Computed values

HgMoN₂ in P6₃mc / r2SCAN / conventional cell volume (Z = 2) 99.98 Å³
Fe₂O₃ in Pmma / r2SCAN+U / unit cell volume 445.6 Å³ / number of formula units Z 8
LaCI in C2/m / r2SCAN+rVV10 / unit cell volume (12 atoms) 339.4 Å³
NaAgO in Cmme / MACE-MPA-0 (machine-learned potential) / volume of the conventional unit cell (12 atoms) 195.6 Å³
MgCdSeTe in Cc / SevenNet-0+D3(BJ) (machine-learned potential) / unit cell volume 482.1 Å³ / number of formula units Z 4
SrYCo₂O₆ in Imm2 / r2SCAN / unit-cell volume (Z = 2) 216.4 Å³ / volume per atom 10.82 Å³
Hg₃Te₂I₂ in Imma / r2SCAN+D3 / unit cell volume 1021 Å³ / number of atoms in the cell 28
ZrCl4 in P2/c / rev-vdW-DF2 / cell volume (Z = 2) 271.2 Å³ / volume per atom 27.12 Å³
Ti₄CN₃ in Pm3̄m / r2SCAN / unit-cell volume 76.96 Å³ / number of atoms in the cell 8 / volume per atom 9.620 Å³
Sc3As2S in Immm / r2SCAN / unit cell volume 235.1 Å³ / number of formula units Z 2
double perovskite Sr₂AlNbO₆ / PBE / volume of the unit cell (Z = 4) 483.6 Å³
TlMoCl₆ in R3̄ / r2SCAN+U+rVV10 / unit cell volume (hexagonal axes) 575.8 Å³ / number of atoms in the cell 24
ZnS in Pmn2₁ / r2SCAN / volume of the conventional unit cell (16 atoms) 319.8 Å³ / volume per atom 19.99 Å³
chalcopyrite CdSiAs₂ in I4̄2d / HSE06 / unit-cell volume 383.4 Å³ / number of formula units Z 4
PbInFeF₆ in P3m1 / LDA+U / cell volume (Z = 1) 119.2 Å³ / volume per atom 13.25 Å³
cubic RbNiF₃ / r2SCAN+U / conventional cell volume (5 atoms) 67.85 Å³
La₂TiZnAs₂O₂ in P4̄m2 / PET-MAD-S 1.6 (machine-learned potential) / unit cell volume 152.8 Å³ / number of formula units Z 1
tetragonal Pt₂Si / HSE06 / conventional cell volume 91.93 Å³ / number of formula units Z 2
TiIrCu₂ in P4/nmm / r2SCAN / cell volume V 107.3 Å³ / number of atoms in the cell 8
InGa₂AsSb₂ in Imm2 / r2SCAN / volume of the conventional unit cell (Z = 2) 343.7 Å³
Co₂Cu in P3̄m1 / PBEsol / volume of the unit cell 32.13 Å³ / number of formula units Z 1
MnSc₂S₄ in Imma / r2SCAN / volume of the unit cell 606.8 Å³ / number of atoms in the cell 28
NiCu₃ in Cmmm / PET-OMat-S (machine-learned potential) / cell volume V 92.18 Å³ / number of atoms in the cell 8 / volume per atom 11.52 Å³
Sb₄GaNAs₄ in I4̄ / PET-OMAD-S (machine-learned potential) / volume of the conventional unit cell 473.2 Å³ / number of atoms in the cell 20 / volume per atom 23.66 Å³